Simulation summary

When holes in Y(SeO3)F in P21/c is calculated with HSE06 + spin-orbit coupling, the Seebeck coefficient at 900 K and a carrier concentration of 1e+18 cm⁻³ is 803 μV/K, the Seebeck coefficient at 900 K and a carrier concentration of 1e+19 cm⁻³ is 604 μV/K, the Seebeck coefficient at 900 K and a carrier concentration of 1e+20 cm⁻³ is 406 μV/K and the Seebeck coefficient at 900 K and a carrier concentration of 1e+21 cm⁻³ is 206 μV/K.
When holes in Ca3AsCl3 in Pm-3m is calculated with HSE06 + spin-orbit coupling, the Seebeck coefficient at 900 K and a carrier concentration of 1e+18 cm⁻³ is 632 μV/K, the Seebeck coefficient at 900 K and a carrier concentration of 1e+19 cm⁻³ is 434 μV/K, the Seebeck coefficient at 900 K and a carrier concentration of 1e+20 cm⁻³ is 246 μV/K and the Seebeck coefficient at 900 K and a carrier concentration of 1e+21 cm⁻³ is 112 μV/K.
When holes in LaSiO₃F in P6̄2c is calculated with HSE06 + spin-orbit coupling, the Seebeck coefficient at 900 K and a carrier concentration of 1e+18 cm⁻³ is 793 μV/K, the Seebeck coefficient at 900 K and a carrier concentration of 1e+19 cm⁻³ is 594 μV/K, the Seebeck coefficient at 900 K and a carrier concentration of 1e+20 cm⁻³ is 396 μV/K and the Seebeck coefficient at 900 K and a carrier concentration of 1e+21 cm⁻³ is 196 μV/K.
When electrons in tetragonal thallium monoselenide is calculated with r2SCAN + spin-orbit coupling (remark: The undoped crystal's own electrons and holes change the coefficient by 10 μV/K or more up to 10¹⁸ per cm³ at 300 K, up to 10¹⁹ at 600 K and up to 10²⁰ at 900 K, and the second set's often at heavier doping and lower temperature too. Those values hang on the gap, and on giving electrons and holes the same relaxation time. r2SCAN usually makes a gap too narrow. HSE06 gives these bands a gap of 0.44 eV), the Seebeck coefficient at 900 K and a carrier concentration of 1e+18 cm⁻³ is -111 μV/K, the Seebeck coefficient at 900 K and a carrier concentration of 1e+19 cm⁻³ is -144 μV/K, the Seebeck coefficient at 900 K and a carrier concentration of 1e+20 cm⁻³ is -194 μV/K and the Seebeck coefficient at 900 K and a carrier concentration of 1e+21 cm⁻³ is -88 μV/K.
We ran r2SCAN + spin-orbit coupling on electrons in RuNa₃H₇ in P4₂/mnm and found that its Seebeck coefficient at 900 K and a carrier concentration of 1e+18 cm⁻³ is -677 μV/K, its Seebeck coefficient at 900 K and a carrier concentration of 1e+19 cm⁻³ is -479 μV/K, its Seebeck coefficient at 900 K and a carrier concentration of 1e+20 cm⁻³ is -283 μV/K and its Seebeck coefficient at 900 K and a carrier concentration of 1e+21 cm⁻³ is -108 μV/K.
We ran r2SCAN + spin-orbit coupling on electrons in BaPF₇ in P1̄ and found that its Seebeck coefficient at 900 K and a carrier concentration of 1e+18 cm⁻³ is -577 μV/K, its Seebeck coefficient at 900 K and a carrier concentration of 1e+19 cm⁻³ is -380 μV/K, its Seebeck coefficient at 900 K and a carrier concentration of 1e+20 cm⁻³ is -192 μV/K and its Seebeck coefficient at 900 K and a carrier concentration of 1e+21 cm⁻³ is -57 μV/K.
We ran HSE06 + spin-orbit coupling on electrons in Cu2ZnSnSeS3 in P1 and found that its Seebeck coefficient at 900 K and a carrier concentration of 1e+18 cm⁻³ is -430 μV/K, its Seebeck coefficient at 900 K and a carrier concentration of 1e+19 cm⁻³ is -244 μV/K and its Seebeck coefficient at 900 K and a carrier concentration of 1e+20 cm⁻³ is -126 μV/K.
We ran r2SCAN + spin-orbit coupling on holes in ErPdSb in F-43m (remark: The undoped crystal's own electrons and holes change the coefficient by 10 μV/K or more up to 10¹⁸ per cm³ at 300 K, up to 10¹⁹ at 600 K and up to 10²⁰ at 900 K, and the second set's often at heavier doping and lower temperature too. Those values hang on the gap, and on giving electrons and holes the same relaxation time. In the DFT code and without spin-orbit coupling, HSE06 gives these bands a gap of 0.43 eV) and found that its Seebeck coefficient at 900 K and a carrier concentration of 1e+18 cm⁻³ is 24 μV/K, its Seebeck coefficient at 900 K and a carrier concentration of 1e+19 cm⁻³ is 58 μV/K and its Seebeck coefficient at 900 K and a carrier concentration of 1e+20 cm⁻³ is 152 μV/K.
We ran HSE06 + spin-orbit coupling on electrons in Mg₂SrAs₂ in P3̄m1 and found that its Seebeck coefficient at 900 K and a carrier concentration of 1e+18 cm⁻³ is -665 μV/K, its Seebeck coefficient at 900 K and a carrier concentration of 1e+19 cm⁻³ is -467 μV/K, its Seebeck coefficient at 900 K and a carrier concentration of 1e+20 cm⁻³ is -271 μV/K and its Seebeck coefficient at 900 K and a carrier concentration of 1e+21 cm⁻³ is -98 μV/K.
When holes in GaSr₂GeP in P2₁/m is calculated with HSE06 + spin-orbit coupling, the Seebeck coefficient at 900 K and a carrier concentration of 1e+18 cm⁻³ is 106 μV/K, the Seebeck coefficient at 900 K and a carrier concentration of 1e+19 cm⁻³ is 195 μV/K, the Seebeck coefficient at 900 K and a carrier concentration of 1e+20 cm⁻³ is 152 μV/K and the Seebeck coefficient at 900 K and a carrier concentration of 1e+21 cm⁻³ is 32 μV/K.
We ran HSE06 + spin-orbit coupling on electrons in Ca₂Ge₃O₈ in C2/m and found that its Seebeck coefficient at 900 K and a carrier concentration of 1e+18 cm⁻³ is -517 μV/K, its Seebeck coefficient at 900 K and a carrier concentration of 1e+19 cm⁻³ is -321 μV/K and its Seebeck coefficient at 900 K and a carrier concentration of 1e+20 cm⁻³ is -142 μV/K.
We ran HSE06 + spin-orbit coupling on electrons in Sr₆N₂Te₃ in I4/mmm and found that its Seebeck coefficient at 900 K and a carrier concentration of 1e+18 cm⁻³ is -641 μV/K, its Seebeck coefficient at 900 K and a carrier concentration of 1e+19 cm⁻³ is -443 μV/K, its Seebeck coefficient at 900 K and a carrier concentration of 1e+20 cm⁻³ is -248 μV/K and its Seebeck coefficient at 900 K and a carrier concentration of 1e+21 cm⁻³ is -74 μV/K.